DFT-r2SCAN run on Li2In2SiS6 (space group Cc) finished: largest Pockels coefficient = 1.94 pm/V, largest n3r = 19.8 pm/V, largest n3r over the permittivity along the field = 2.03 pm/V
r²SCAN shifted to the HSE06 gap run on Ac2ZrN2S2 (space group I4/mmm) finished: refractive index at 589 nm (across c) = 2.87, refractive index at 589 nm (along c) = 2.79
DFT-r2SCAN run on Y3Mg3AgAl2 (space group P-62m) finished: bulk modulus = 61 GPa
DFT-r2SCAN run on RhPtGa4 (space group I41/amd) finished: resistivity times mean free path along worst axis = 10.0 ×10⁻¹⁶ Ω m²
DFT-r2SCAN run on crystalline Mo3TaN4 on amorphous HfSiO4 (remark: a learned potential made the glass) finished: work function of the parted electrode = 3.519 eV, unrelaxed work of separation = 1.310 J/m²
r²SCAN with HSE06's shift run on non-crystalline Ag0.21Ge0.09As0.23Se0.47 (remark: a learned potential made the glass) finished: refractive index at 1550 nm = 3.579
DFT-r2SCAN run on MgZrP2 (space group R-3m) finished: resistivity times mean free path along worst axis = 51.1 ×10⁻¹⁶ Ω m²
DFT-PBEsol run on Na5H4F (space group R-3m) finished: mean electron effective mass = 0.50 electron masses